Calculated properties

According to r2SCAN+rVV10 shifted to the HSE06 gap, C₁₀H₁₁NO₄ (space group P1̄) has a refractive index at 589 nm for light polarized at 29° to b of 1.52, a refractive index at 589 nm for light polarized at 33° to a of 1.84 and a principal refractive index at 589 nm (axis inclined 40° to c) of 2.07.
At the r2SCAN+rVV10 shifted to the HSE06 gap level, C₃₄H₃₁NO₂ (space group P1) shows a refractive index at 589 nm for light polarized at 36° to b of 1.76, a principal refractive index at 589 nm (axis inclined 42° to c) of 1.82 and a refractive index at 589 nm for light polarized at 35° to a of 1.92.
According to r2SCAN+rVV10 shifted to the HSE06 gap, C₁₃H₁₁NSSe (space group P1̄) has a refractive index at 589 nm for light polarized at 40° to a of 1.67, a principal refractive index at 589 nm (axis inclined 52° to c) of 2.15 and a refractive index at 589 nm for light polarized at 38° to b of 2.30.
At the r2SCAN+U shifted to the HSE06 gap level, CsMnHP₃O₁₀ (space group C2) shows a n(589 nm) nearly ⊥ ab of 1.55, a b-axis refractive index at 589 nm of 1.65 and a refractive index at 589 nm for light polarized at 6° to a of 1.67.
At the r2SCAN shifted to the HSE06 gap level, Cs₂K₃TlF₆ (space group C2/m) shows a principal refractive index at 589 nm (axis inclined 30° to c) of 1.58, a refractive index at 589 nm for light polarized at 43° to a of 1.59 and a b-axis refractive index at 589 nm of 1.59.
At the r2SCAN+U shifted to the HSE06 gap level, W₄O₄(PO₄)₅ (space group Cc) shows a b-axis refractive index at 589 nm of 1.92, a refractive index at 589 nm for light polarized at 7° to a of 1.93 and a n(589 nm) nearly ⊥ ab of 1.99.
At the r2SCAN shifted to the HSE06 gap level, RbBa₂IO₆ (space group R3̄) shows a RI at 589 nm (polarization ⊥ c) of 1.83 and an index of refraction along c at a wavelength of 589 nm of 1.82.
According to r2SCAN shifted to the HSE06 gap, Tl₂Rh₂PuO₆ (space group C2/m) has a principal refractive index at 589 nm (axis inclined 33° to c) of 2.16, a refractive index at 589 nm for light polarized at 33° to a of 2.33 and a b-axis refractive index at 589 nm of 2.39.
At the r2SCAN+rVV10 shifted to the HSE06 gap level, Ca4AsTe2Cl (space group P2/m) shows a refractive index at 589 nm nearly normal to the bc plane of 2.65, a b-axis refractive index at 589 nm of 2.67 and a principal refractive index at 589 nm (axis inclined 6° to c) of 2.73.
According to r2SCAN+rVV10 shifted to the HSE06 gap, C₁₂H₈N₂O₄S₂ (space group C2/c) has a refractive index at 589 nm nearly normal to the bc plane of 1.77, a b-axis refractive index at 589 nm of 2.19 and a principal refractive index at 589 nm (axis inclined 7° to c) of 2.35.
At the r2SCAN shifted to the HSE06 gap level, Li₂CuHgCl₆ (space group P1) shows a refractive index at 589 nm for light polarized at 50° to b of 1.82, a refractive index at 589 nm for light polarized at 57° to a of 1.94 and a principal refractive index at 589 nm (axis inclined 39° to c) of 2.02.
At the r2SCAN+rVV10 shifted to the HSE06 gap level, C₁₀H₁₂I₂N₂ (space group P1̄) shows a refractive index at 589 nm nearly normal to the bc plane of 1.77, a principal refractive index at 589 nm (axis inclined 30° to c) of 2.00 and a refractive index at 589 nm for light polarized at 8° to b of 2.14.